Calculated properties

1. C12H8Ag2FeN8 in C2/c: r2SCAN+rVV10 average QTAIM charge of Ag 0.53 e, average QTAIM charge of Fe 1.40 e, average QTAIM charge of C 0.63 e, average QTAIM charge of N -1.37 e, average QTAIM charge of H 0.12 e